First-principles data

compound & symmetry & functional & result \\
\hline
wurtzite magnesium sulphide & P6$_3$mc & DFT-PBEsol & unit-cell volume 90.08 Å³; number of atoms in the cell 4; volume per atom 22.52 Å³ \\
YSb$_3$Se$_6$ & P2$_1$/m & r2SCAN+rVV10 & unit-cell volume 571.2 Å³; number of atoms in the cell 20 \\
antiperovskite Ti$_3$TlC & - & MACE-MPA-0 (machine-learned potential) & unit-cell volume (5 atoms) 75.77 Å³ \\
EuIn2As2 & P63/mmc & HSE06+D3 & unit-cell volume (10 atoms) 266.2 Å³ \\
Zr3Ni4Ge2Si2 & Immm & DFT (r2SCAN) & unit-cell volume 319.6 Å³; number of formula units Z 2; volume per atom 14.53 Å³ \\
NaAlVF$_6$ & P-31c & r2SCAN+U & unit-cell volume (18 atoms) 220.1 Å³ \\
K$_5$AuAs$_2$ & R-3m & DFT (r2SCAN) & unit-cell volume (hexagonal axes, Z = 3) 761.4 Å³ \\
Nb$_6$MoCu$_5$ & Immm & DFT-PBEsol & unit-cell volume 360.4 Å³; number of atoms in the cell 24; volume per atom 15.02 Å³ \\
ScZrSi$_2$ & Amm2 & DFT (r2SCAN) & unit-cell volume 142.5 Å³; number of atoms in the cell 8 \\
Ba$_3$Hf$_2$PbO$_9$ & P-3m1 & PBEsol0 & unit-cell volume 217.0 Å³; number of formula units Z 1 \\
BaNbP$_2$ & R-3m & hybrid DFT (HSE06) & unit-cell volume (hexagonal axes) 265.3 Å³; number of atoms in the cell 12 \\
gamma′-TaCo$_3$ & - & DFT (r2SCAN) & unit-cell volume (4 atoms) 47.00 Å³ \\
Ni$_7$Fe$_2$S$_8$ & R-3m & DFT (r2SCAN) & unit-cell volume (hexagonal axes, 51 atoms) 776.7 Å³; volume per atom 15.23 Å³ \\
Ru$_4$ZnAl$_2$Sn & P4/mmm & r2SCAN+rVV10 & unit-cell volume (8 atoms) 111.8 Å³ \\
PtZrP$_2$ & P4/nmm & DFT-PBE & unit-cell volume (8 atoms) 130.2 Å³ \\
Hf$_2$ZrCN$_2$ & Pm & SCAN & unit-cell volume 143.3 Å³; number of formula units Z 2 \\
HgAs$_2$O$_6$ & P6$_3$/mcm & r2SCAN+rVV10 & unit-cell volume (Z = 2) 204.8 Å³; volume per atom 11.38 Å³ \\
YAu$_3$ & Pmmn & PBE0 & unit-cell volume 159.0 Å³; number of formula units Z 2 \\
LaAgOS (lanthanum silver oxysulfide) & P4/nmm & PET-OMAD-S (machine-learned potential) & unit-cell volume (Z = 2) 146.8 Å³ \\
HfAg$_2$ & I4/mmm & DFT (r2SCAN) & unit-cell volume (6 atoms) 110.5 Å³ \\
CsPdCrF6 & Imma & PBE+U & unit-cell volume 621.7 Å³; number of formula units Z 4 \\
ordered Sr$_{0.75}$Ca$_{0.25}$O & Pm-3m & AM05+U & unit-cell volume 130.6 Å³; number of atoms in the cell 8 \\
SnSb (tin antimonide) & P4/mmm & PET-MAD-S 1.6 (machine-learned potential) & unit-cell volume 57.67 Å³; number of atoms in the cell 2; volume per atom 28.84 Å³ \\
cubic perovskite barium germanate & Pm-3m & DFT (r2SCAN) & unit-cell volume 60.10 Å³; number of atoms in the cell 5 \\
Cs$_2$RbWCl$_6$ & Fm-3m & PET-MAD-S 1.6 (machine-learned potential) & unit-cell volume (Z = 4) 1318 Å³ \\
BaCa3Au2 & C2/m & DFT (r2SCAN) & unit-cell volume (24 atoms) 813.6 Å³; volume per atom 33.90 Å³ \\
SnZnO$_2$ & R-3m & DFT (r2SCAN) & unit-cell volume (hexagonal axes, Z = 6) 299.5 Å³; volume per atom 12.48 Å³ \\
CsKRbIrH$_6$ & F-43m & MS1 & unit-cell volume (Z = 4) 683.9 Å³ \\
CuSe (copper monoselenide) & P6$_3$mc & DFT-PBE & unit-cell volume (Z = 2) 83.63 Å³ \\
Ba$_3$ZrTi$_2$O$_9$ & Amm2 & MACE-MPA-0+D3(BJ) (machine-learned potential) & unit-cell volume 418.8 Å³; number of atoms in the cell 30; volume per atom 13.96 Å³ \\
ordered Hf$_{0.5}$Zr$_{0.5}$O$_2$ & P-4m2 & DFT-PBEsol & unit-cell volume (6 atoms) 65.87 Å³ \\
Li5NBr2 & P4/mmm & DFT-PBE & unit-cell volume (Z = 1) 165.8 Å³ \\